Task: estimate the optB88-vdW result for Au2BiCs4P (space group Amm2, No. 38).
Answer: conduction-band effective mass 0.27 m_e

Q: What does r2SCAN give for CdHgZn4S2Te4 (space group C222)?
A: The conduction-band effective mass is 0.10 m_e.

Task: estimate the r2SCAN+rVV10 result for C14H36Cd2Cl8N6 (space group P-1, No. 2).
Answer: conduction-band effective mass 1.90 m_e

Q: What does r2SCAN+rVV10 give for Cl4Cs2F2Nb (space group C2/m, No. 12)?
A: The conduction-band effective mass is 24.00 m_e.

Task: estimate the r2SCAN result for the rubidium mercury fluoride RbHgF4 (space group C2/c, No. 15).
Answer: conduction-band effective mass 22.00 m_e

Q: What does r2SCAN-L give for Cl4HNa5 (space group R-3m, No. 166)?
A: The conduction-band effective mass is 0.43 m_e.

Task: estimate the r2SCAN+U result for the potassium lanthanum cerium oxide K3La2CeO6 (space group C2/m, No. 12).
Answer: conduction-band effective mass 0.86 m_e

Q: What does r2SCAN+rVV10 give for C26H32CaN2O14P2 (space group P-1, No. 2)?
A: The conduction-band effective mass is 2.20 m_e.

Task: estimate the WC result for YNbO4 (space group Cmcm).
Answer: conduction-band effective mass 0.92 m_e

Task: estimate the r2SCAN+D3(BJ)-ATM result for Sr3LaY3O9 (space group R3).
Answer: conduction-band effective mass 0.45 m_e

Task: estimate the mBEEF result for the rubidium lanthanum yttrium oxide Rb2LaYO4 (space group P2/m, No. 10).
Answer: conduction-band effective mass 0.67 m_e

Task: estimate the PBEsol result for ordered Fr4Zr0.5Ti0.5Te4 (space group Amm2, No. 38) (remark: doubtful).
Answer: conduction-band effective mass 2.13 m_e

Q: What does r2SCAN+rVV10 give for the cesium potassium thallium iodide CsK2TlI4 (space group P2/m, No. 10)?
A: The conduction-band effective mass is 0.62 m_e.

Task: estimate the r2SCAN result for LiZn2GeO3N (space group Pmn21).
Answer: conduction-band effective mass 0.31 m_e

Q: What does vdW-DF give for 3R-CuLaO2 (biaxially strained by -3% in the (11-20) plane)?
A: The conduction-band effective mass is 0.81 m_e.

Q: What does r2SCAN+D3(BJ)-ATM give for C3H5N9 (space group P-1)?
A: The conduction-band effective mass is 2.42 m_e.